DFT results

According to r2SCAN, intermetallic Ca5Y (P4/mmm, no. 123) has an electric field gradient Vzz at Y of 3.67 ×10²¹ V/m² and an asymmetry parameter η of the Y EFG tensor of 0.11.
According to r2SCAN, RbK2GdV2O8 (P-3m1, no. 164) has an electric field gradient Vzz at Rb of -3.18 ×10²¹ V/m², an asymmetry parameter η of the Rb EFG tensor of 0.00, a Rb NQCC (absolute value) of 10.3 MHz, a highest nuclear quadrupole resonance frequency of rubidium of 5.13 MHz, an electric field gradient Vzz at K of -0.69 ×10²¹ V/m² and an asymmetry parameter η of the K EFG tensor of 0.00.
According to r2SCAN, Sr3Mg2Al9 (Immm) has an electric field gradient Vzz at Mg of -0.38 ×10²¹ V/m², an asymmetry parameter η of the Mg EFG tensor of 0.06, a Mg NQCC (absolute value) of 1.85 MHz and a highest nuclear quadrupole resonance frequency of magnesium of 0.555 MHz.
According to r²SCAN+rVV10, intermetallic Sr2NiPt (R3m, no. 160) has an electric field gradient Vzz at Ni of -4.19 ×10²¹ V/m², an asymmetry parameter η of the Ni EFG tensor of 0.00, a Ni NQCC (absolute value) of 16.4 MHz and a highest nuclear quadrupole resonance frequency of nickel of 8.20 MHz.
At the r2SCAN level, YMo2Ge2C (P4/mmm) shows an electric field gradient Vzz at Ge of 2.09 ×10²¹ V/m², an asymmetry parameter η of the Ge EFG tensor of 0.00, a Ge NQCC (absolute value) of 9.89 MHz, a highest nuclear quadrupole resonance frequency of germanium of 1.65 MHz, an electric field gradient Vzz at C of 2.89 ×10²¹ V/m² and an asymmetry parameter η of the C EFG tensor of 0.00.
At the r²SCAN+rVV10 level, InSbSe2 (R-3m, no. 166) shows an electric field gradient Vzz at In of -1.41 ×10²¹ V/m², an asymmetry parameter η of the In EFG tensor of 0.00, an In NQCC (absolute value) of 26.4 MHz, a highest nuclear quadrupole resonance frequency of indium of 4.39 MHz, an electric field gradient Vzz at Sb of -1.74 ×10²¹ V/m² and an asymmetry parameter η of the Sb EFG tensor of 0.00.
At the r²SCAN+rVV10 level, Cu2HgGeTe2Se2 (C2, no. 5) shows an electric field gradient Vzz at Cu of -1.40 ×10²¹ V/m², an asymmetry parameter η of the Cu EFG tensor of 0.37, a Cu NQCC (absolute value) of 7.44 MHz, a highest nuclear quadrupole resonance frequency of copper of 3.80 MHz and an electric field gradient Vzz at Ge of -1.33 ×10²¹ V/m².
According to r²SCAN+rVV10, K2HgBrCl3 (R-3m) has an electric field gradient Vzz at Br of 32.8 ×10²¹ V/m², an asymmetry parameter η of the Br EFG tensor of 0.00, a Br NQCC (absolute value) of 245 MHz, a highest nuclear quadrupole resonance frequency of bromine of 123 MHz, an electric field gradient Vzz at Cl of 14.2 ×10²¹ V/m² and an asymmetry parameter η of the Cl EFG tensor of 0.04.
According to r2SCAN, intermetallic BaCa2LaCu (P4/mmm, no. 123) has an electric field gradient Vzz at Ba of 1.62 ×10²¹ V/m², an asymmetry parameter η of the Ba EFG tensor of 0.00, a Ba NQCC (absolute value) of 9.27 MHz, a highest nuclear quadrupole resonance frequency of barium of 4.63 MHz, an electric field gradient Vzz at Ca of -4.60 ×10²¹ V/m² and an asymmetry parameter η of the Ca EFG tensor of 0.13.
At the r2SCAN level, calcium ruthenium silicide (CaRuSi3) (I4mm, no. 107) shows an electric field gradient Vzz at Ca of 1.32 ×10²¹ V/m², an asymmetry parameter η of the Ca EFG tensor of 0.00, a Ca NQCC (absolute value) of 1.30 MHz, a highest nuclear quadrupole resonance frequency of calcium of 0.279 MHz, an electric field gradient Vzz at Ru of -3.56 ×10²¹ V/m² and an asymmetry parameter η of the Ru EFG tensor of 0.00.
At the r²SCAN+rVV10 level, Rb2PH (Pnma, no. 62) shows an electric field gradient Vzz at Rb of -1.17 ×10²¹ V/m², an asymmetry parameter η of the Rb EFG tensor of 0.38, a Rb NQCC (absolute value) of 3.78 MHz, a highest nuclear quadrupole resonance frequency of rubidium of 1.93 MHz, an electric field gradient Vzz at P of 11.0 ×10²¹ V/m² and an asymmetry parameter η of the P EFG tensor of 0.02.
At the r2SCAN level, platinum tin phosphide (PtSnP) (P21/c, no. 14) shows an electric field gradient Vzz at Sn of -7.97 ×10²¹ V/m², an asymmetry parameter η of the Sn EFG tensor of 0.39, an electric field gradient Vzz at P of 6.22 ×10²¹ V/m² and an asymmetry parameter η of the P EFG tensor of 0.13.